| formula | space group | functional | density of states at the Fermi energy [per eV per atom] |
|---|---|---|---|
| La<sub>3</sub>Ir<sub>2</sub>Zn<sub>9</sub> | Immm, No. 71 | DFT (r2SCAN) | 0.57 |
| BaMn2Ru4O11 | C2/c | r2SCAN+U | 0.29 |
| SrLaRh | R-3m, No. 166 | r2SCAN+rVV10 | 0.46 |
| TaS<sub>2</sub> | P6<sub>3</sub>/mmc, No. 194 | r2SCAN+rVV10 | 0.56 |
| GeS | Pmma, No. 51 | r2SCAN+rVV10 | 0.008 |
| Sc<sub>6</sub>ZrIn<sub>3</sub> | P2<sub>1</sub>/m, No. 11 | DFT (r2SCAN) | 0.82 |
| Sc6CoCu5 | Immm | DFT (r2SCAN) | 0.64 |
| NaRh<sub>6</sub>Si<sub>4</sub> | P-6m2, No. 187 | DFT (r2SCAN) | 0.33 |
| YbPt<sub>2</sub>B | P6<sub>2</sub>22, No. 180 | DFT (r2SCAN) | 1.35 |
| Ag4OF2 | C2/m | DFT (r2SCAN) | 0.050 |
| Y<sub>5</sub>IrPd<sub>4</sub> | P4/mmm, No. 123 | DFT (r2SCAN) | 0.55 |
| Sr<sub>2</sub>Pd<sub>3</sub>Bi | R-3m, No. 166 | DFT (r2SCAN) | 0.35 |
| LiSrSnN | I4mm | DFT (r2SCAN) | 0.21 |
| Sr2RhTiO6 | C2/m, No. 12 | DFT (r2SCAN) | 0.29 |
| Pu2ZnSi3 | Fmmm | DFT (r2SCAN) | 0.76 |
| LaCe<sub>2</sub>YS<sub>4</sub> | P2/m, No. 10 | DFT (r2SCAN) | 0.70 |
| BiTiS<sub>3</sub> | Pnma, No. 62 | r2SCAN+rVV10 | 0.21 |
| Ti<sub>4</sub>AlC<sub>2</sub>Bi | P-6m2, No. 187 | DFT (r2SCAN) | 0.39 |
| Ag<sub>4</sub>Au<sub>5</sub>Sn | P4/mmm, No. 123 | DFT (r2SCAN) | 0.28 |
| TbMnGe | Pnma, No. 62 | DFT (r2SCAN) | 0.51 |
| ScV<sub>6</sub>Ge<sub>6</sub> | P6/mmm, No. 191 | DFT (r2SCAN) | 0.23 |
| Ca2Pd5As2 | P4/mmm | DFT (r2SCAN) | 0.34 |
| Hf4Bi2SbAs | P-3m1 | DFT (r2SCAN) | 0.28 |
| Ca<sub>5</sub>CuIn<sub>4</sub> | P4/mmm, No. 123 | DFT (r2SCAN) | 0.48 |